r2SCAN run on Hf4Ta2O13 (P-1) finished: unit-cell volume = 401.7 Å³, number of formula units Z = 2
PBEsol run on Ti₈PbSi₃N₄ (R3̄m, rhombohedral) finished: unit-cell volume (hexagonal axes) = 619.0 Å³, number of formula units Z = 3
r2SCAN run on Ta2V3Mo (R-3m) finished: unit-cell volume (hexagonal axes, 18 atoms) = 277.6 Å³
PBE run on PbSiC₂ (P3m1, trigonal) finished: unit-cell volume (4 atoms) = 57.39 Å³
AM05 run on Sr2Ni3AuZn4 (Amm2) finished: unit-cell volume (Z = 2) = 361.0 Å³
r2SCAN run on Cs₃KRe₂N₆ (C2/m, monoclinic) finished: unit-cell volume = 1099 Å³, number of formula units Z = 4
PBEsol run on MgPdO₂ (R3̄m, rhombohedral) finished: unit-cell volume (hexagonal axes, Z = 3) = 124.0 Å³
LDA+U run on Hf₂TiSiO₈ (Cmm2, orthorhombic) finished: unit-cell volume (24 atoms) = 252.8 Å³